First-principles data

DFT (r2SCAN) gives BaIr2P2 (No. 139) a ΔE_hull of 28 meV atom⁻¹, an E_coh of 5.59 eV/atom, a Fermi-level density of states of 0.49 per eV per atom, a γ_band of 5.75 mJ/(mol K²), a crystallographic density Dx of 9.70 g cm⁻³ and a formation enthalpy with spin-orbit coupling of -0.960 eV/atom. DFT (r2SCAN) gives Na6CrH8 (No. 225) a ΔE_hull of 45 meV atom⁻¹, an E_coh of 2.13 eV/atom, a Fermi-level density of states of 0.05 per eV per atom, a γ_band of 1.6 mJ/(mol K²) and a crystallographic density Dx of 1.61 g cm⁻³. DFT (r2SCAN) predicts that Zr3GaC (No. 63) has a ΔE_hull of 0.0 meV atom⁻¹, an E_coh of 6.29 eV/atom, a Fermi-level density of states of 0.63 per eV per atom, a γ_band of 7.45 mJ/(mol K²) and a crystallographic density Dx of 6.63 g cm⁻³. DFT (r2SCAN) gives CuCo4S8 (No. 216) a ΔE_hull of 64 meV atom⁻¹, an E_coh of 4.00 eV/atom, a Fermi-level density of states of 0.66 per eV per atom, a γ_band of 20.3 mJ/(mol K²) and a crystallographic density Dx of 4.49 g cm⁻³. DFT (r2SCAN) predicts that Sr3Mg4 (No. 139) has a ΔE_hull of 90 meV atom⁻¹, an E_coh of 1.75 eV/atom, a Fermi-level density of states of 0.72 per eV per atom, a γ_band of 11.83 mJ/(mol K²) and a crystallographic density Dx of 2.43 g cm⁻³. DFT (r2SCAN) predicts that Fe2AsSe3 (No. 6) has a ΔE_hull of 85 meV atom⁻¹, an E_coh of 3.55 eV/atom, a Fermi-level density of states of 0.06 per eV per atom, a γ_band of 0.90 mJ/(mol K²) and a crystallographic density Dx of 7.12 g cm⁻³. DFT (r2SCAN) gives Sc2HfZr4Ti (No. 123) a ΔE_hull of 109 meV atom⁻¹, an E_coh of 5.14 eV/atom, a Fermi-level density of states of 1.33 per eV per atom, a γ_band of 25.12 mJ/(mol K²), a crystallographic density Dx of 6.23 g cm⁻³ and a formation enthalpy with spin-orbit coupling of 0.090 eV/atom. DFT (r2SCAN) predicts that WFeRh2 (No. 139) has a ΔE_hull of 55 meV atom⁻¹, an E_coh of 6.05 eV/atom, a Fermi-level density of states of 0.58 per eV per atom, a γ_band of 5.48 mJ/(mol K²), a crystallographic density Dx of 13.41 g cm⁻³ and a formation enthalpy with spin-orbit coupling of -0.162 eV/atom. DFT (r2SCAN) gives Pt2Ga (No. 62) a ΔE_hull of 0.0 meV atom⁻¹, an E_coh of 5.31 eV/atom, a Fermi-level density of states of 0.37 per eV per atom, a γ_band of 2.58 mJ/(mol K²), a crystallographic density Dx of 17.09 g cm⁻³ and a formation enthalpy with spin-orbit coupling of -0.535 eV/atom. DFT (r2SCAN) predicts that RbFeOsP2 (No. 119) has a ΔE_hull of 0.0 meV atom⁻¹, an E_coh of 4.54 eV/atom, a Fermi-level density of states of 0.51 per eV per atom, a γ_band of 6.00 mJ/(mol K²), a crystallographic density Dx of 6.39 g cm⁻³ and a formation enthalpy with spin-orbit coupling of -0.475 eV/atom. DFT (r2SCAN) predicts that Au12Zn6Ge (No. 148) has a ΔE_hull of 61 meV atom⁻¹, an E_coh of 2.94 eV/atom, a Fermi-level density of states of 0.26 per eV per atom, a γ_band of 11.8 mJ/(mol K²), a crystallographic density Dx of 14.96 g cm⁻³ and a formation enthalpy with spin-orbit coupling of -0.113 eV/atom. DFT (r2SCAN) predicts that Ba2Pd3AgGa4 (P-4m2) has a ΔE_hull of 53 meV atom⁻¹, an E_coh of 3.65 eV/atom, a Fermi-level density of states of 0.54 per eV per atom, a γ_band of 12.7 mJ/(mol K²) and a crystallographic density Dx of 7.49 g cm⁻³. a learned potential, harmonic, at constant volume, on a structure that the potential relaxed and DFT didn't gives Ag (No. 63) a MLIP harmonic CV(298 K) of 24.3 J/(mol K). When Ag (Fm-3m) is measured, the heat capacity is 25.5 J/(mol K) (293 K). DFT (r2SCAN) gives Ni6Ge2Sb (No. 189) a ΔE_hull of 115 meV atom⁻¹, an E_coh of 4.38 eV/atom, a Fermi-level density of states of 0.32 per eV per atom, a γ_band of 6.75 mJ/(mol K²), a crystallographic density Dx of 9.08 g cm⁻³ and a formation enthalpy with spin-orbit coupling of -0.136 eV/atom. DFT (r2SCAN) predicts that filled skutterudite BaRu4Sb12 has a ΔE_hull of 0.0 meV atom⁻¹, an E_coh of 3.79 eV/atom, a Fermi-level density of states of 0.38 per eV per atom, a γ_band of 15.1 mJ/(mol K²), a crystallographic density Dx of 8.07 g cm⁻³ and a formation enthalpy with spin-orbit coupling of -0.389 eV/atom. In the lab, it shows a Sommerfeld coefficient of 9 mJ/(mol K²) (filled skutterudite, C/T extrapolated to 0 K). DFT (r2SCAN) gives HfTa4Ir5 (No. 123) a ΔE_hull of 51 meV atom⁻¹, an E_coh of 8.06 eV/atom, a Fermi-level density of states of 0.71 per eV per atom, a γ_band of 16.7 mJ/(mol K²), a crystallographic density Dx of 19.24 g cm⁻³ and a formation enthalpy with spin-orbit coupling of -0.687 eV/atom.